Computed values

[r2SCAN+D4] grossite (CaAl4O7): unit cell volume (48 atoms) = 591.4 Å³
[GGA-PBE] In in I4/mmm, tetragonal: unit cell volume (2 atoms) = 54.86 Å³, volume per atom = 27.43 Å³
[r²SCAN] Ag2HgI4 in P21, monoclinic: unit cell volume = 544.2 Å³, number of atoms in the cell = 14
[GGA-PBE] ScAuGe in F-43m: unit cell volume (12 atoms) = 248.3 Å³, volume per atom = 20.69 Å³
[r²SCAN] MgCdSe2 in Pmn21, orthorhombic: unit cell volume = 204.0 Å³, number of formula units Z = 2
[r²SCAN] Ca3Ir in Pnma: unit cell volume (16 atoms) = 460.2 Å³
[r2SCAN+rVV10] Ga2RuO6 in P42/mnm: unit cell volume (Z = 2) = 181.8 Å³
[MACE-MPA-0 (machine-learned potential)] Cs2CuSnTeSe3 in Cm, monoclinic: unit cell volume (16 atoms) = 573.8 Å³
[r²SCAN] Tm2OsB6 in Pbam, orthorhombic: unit cell volume = 372.6 Å³, number of atoms in the cell = 36
[r2SCAN+rVV10] ordered PbTe0.8Se0.2 in R-3m, rhombohedral: unit cell volume (hexagonal axes) = 992.1 Å³, number of atoms in the cell = 30, volume per atom = 33.07 Å³
[r²SCAN] Mg14MnAl in P-6m2, hexagonal: unit cell volume = 343.7 Å³, number of formula units Z = 1
[r²SCAN] PuZnGa in Imma, orthorhombic: unit cell volume (12 atoms) = 229.4 Å³